inverse spinel Mg2SnO4 (Imma), aluminum substituting for tin, in the growth environment that most promotes this defect
functional: r2SCAN with HSE06 band edges
remark: further charges may be stable
formation energy with Fermi level at valence band top (charge 0): 1.50 eV
formation energy with Fermi level at valence band top (charge -1): 3.51 eV

SrS2 (I4/mcm), nitrogen substituting for sulfur, in the growth environment that most promotes this defect
functional: r2SCAN with HSE06 band edges
formation energy with Fermi level at valence band top (charge +1): 3.64 eV
formation energy with Fermi level at valence band top (charge 0): 4.08 eV
formation energy with Fermi level at valence band top (charge -1): 5.13 eV

BaCu2O2 (I41/amd), vacant oxygen site, in the growth environment that most promotes this defect
functional: r2SCAN with HSE06 band edges
remark: further charges may be stable
formation energy with Fermi level at valence band top (charge +1): 1.42 eV
formation energy with Fermi level at valence band top (charge 0): 2.32 eV

Ag2B2SeS3 (C2), S vacancy, site 4c at 0.26 0.22 0.35, in the growth that favours it most
functional: r2SCAN with HSE06 band edges
formation energy with Fermi level at valence band top (charge +2): -0.09 eV
formation energy with Fermi level at valence band top (charge +1): 1.12 eV
formation energy with Fermi level at valence band top (charge 0): 1.58 eV
formation energy with Fermi level at valence band top (charge -1): 3.59 eV
formation energy with Fermi level at valence band top (charge -2): 5.89 eV

MgZnSe2 (P-4m2), vacant zinc site, in the growth environment that most promotes this defect
functional: r2SCAN+rVV10 with HSE06 band edges
formation energy with Fermi level at valence band top (charge +2): 1.47 eV
formation energy with Fermi level at valence band top (charge -1): 3.09 eV
formation energy with Fermi level at valence band top (charge -2): 4.57 eV

Be2SnGeAs4 (I-4), dysprosium substituting for tin, in the growth environment that most promotes this defect
functional: r2SCAN with HSE06 band edges
formation energy with Fermi level at valence band top (charge 0): 2.74 eV
formation energy with Fermi level at valence band top (charge -1): 2.77 eV

ZnGa2S4 (P-42m), interstitial Ga, in the growth that favours it most
functional: r2SCAN with HSE06 band edges
formation energy with Fermi level at valence band top (charge +1): 0.79 eV
formation energy with Fermi level at valence band top (charge 0): 3.56 eV
formation energy with Fermi level at valence band top (charge -1): 6.58 eV

HgCd2Se2S (Cmc21), La on Hg's site, in the growth that favours it most
functional: r2SCAN+rVV10 with HSE06 band edges
formation energy with Fermi level at valence band top (charge +1): 0.28 eV
formation energy with Fermi level at valence band top (charge 0): 1.47 eV